DFT results

compound  symmetry  functional  result
sodium potassium thallium fluoride (Na2KTlF6)  Fm-3m  GGA-PBEsol  cell volume (Z = 4) 771.3 Å³; volume per atom 19.28 Å³
Ca4Zn3In  Fmmm  GGA-PBEsol  volume of the conventional unit cell 789.3 Å³; number of atoms in the cell 32; volume per atom 24.67 Å³
cobalt silicide (CoSi2)  P6/mmm  GGA-PBE  conventional cell volume (3 atoms) 37.71 Å³
SnGe4Si7  Cm  GFN1-xTB (tight binding)  unit-cell volume (24 atoms) 562.3 Å³
Hg2Mg3S2Se3  R3m  GGA-PBEsol  unit cell volume (hexagonal axes) 775.2 Å³; number of atoms in the cell 30
Hg1 Sb1 Se1  R-3m  r2SCAN+rVV10  unit-cell volume (hexagonal axes, 18 atoms) 568.4 Å³; volume per atom 31.58 Å³
K2BeO2  I4/mmm  r²SCAN  unit cell volume (Z = 2) 181.1 Å³
Al5 As3 P2  Imm2  OFR2  unit cell volume 434.8 Å³; number of formula units Z 2
bismuth antimonide (BiSb)  R3m  GGA-PBE  unit cell volume (hexagonal axes, 6 atoms) 206.0 Å³
Fe-Co-Ir compound FeCo2Ir  Fm-3m  r²SCAN  unit cell volume (Z = 4) 198.1 Å³
corundum (Al2O3)  -  GGA-PBEsol  cell volume V (hexagonal axes) 256.9 Å³; number of formula units Z 6; volume per atom 8.564 Å³
knorringite (Mg3Cr2Si3O12)  -  r2SCAN+U  unit cell volume 1565 Å³; number of atoms in the cell 160
cobalt manganese oxide (Co3MnO4)  Pmn21  r2SCAN+U  unit cell volume 194.9 Å³; number of formula units Z 2
Ag2 B1 Ga1 O4  P-1  r²SCAN  volume of the conventional unit cell (Z = 2) 179.4 Å³
copper antimonide (Cu3Sb2)  Pn-3m  GGA-PBE  unit-cell volume 220.6 Å³; number of atoms in the cell 10
AgInSnTe2Se2  P1  r²SCAN  unit cell volume 224.0 Å³; number of atoms in the cell 7; volume per atom 32.00 Å³
Ac4 Br1 O8 Sb1 Si2  P21/m  r2SCAN+rVV10  volume of the unit cell 570.6 Å³; number of formula units Z 2
KCaBi  Pnma  r²SCAN  cell volume V 455.3 Å³; number of formula units Z 4
elpasolite Cs2KInF6  Fm-3m  r²SCAN  unit cell volume (40 atoms) 793.6 Å³
NaB13C2  Imma  rev-vdW-DF2  cell volume V (Z = 4) 499.8 Å³
barium aluminum oxide (Ba8Al16O31)  P1  r²SCAN  unit cell volume 826.1 Å³; number of formula units Z 1
Ge1 Hg2 Te4  I-4  r²SCAN  unit-cell volume (14 atoms) 470.0 Å³
As4 Ga1 Li1 Si2  I-4  r2SCANh  conventional cell volume 342.4 Å³; number of formula units Z 2
sodium titanium molybdenum oxide (Na2TiMoO6)  R3  PET-OMAD-S (machine-learned potential)  unit-cell volume (hexagonal axes) 338.8 Å³; number of atoms in the cell 30
In4Sb2AsP  P-42m  LDA  cell volume 238.9 Å³; number of formula units Z 1
Ta-Au compound Ta3Au  P4/mmm  GGA-PBEsol  conventional cell volume (Z = 1) 69.70 Å³
Ga1 Hg1 Sb1 Te1  R3m  HSE06  conventional cell volume (hexagonal axes, 12 atoms) 381.6 Å³; volume per atom 31.80 Å³
Hg3 Se2 Te1  Imm2  GGA-PBEsol  conventional cell volume 367.8 Å³; number of atoms in the cell 12
Hf-Ti-Ru-Al compound HfTi2Ru3Al6  Imm2  vdW-DF3-opt1  volume of the unit cell 352.9 Å³; number of atoms in the cell 24
Be1 Cu2 Se4 Si1  Amm2  GGA-PBEsol  unit-cell volume (16 atoms) 312.6 Å³
fluorite IrO2  -  GGA-PBEsol  cell volume V 117.2 Å³; number of atoms in the cell 12
Ga2GeAt6  R3  r2SCAN+rVV10  cell volume (hexagonal axes) 1092 Å³; number of atoms in the cell 27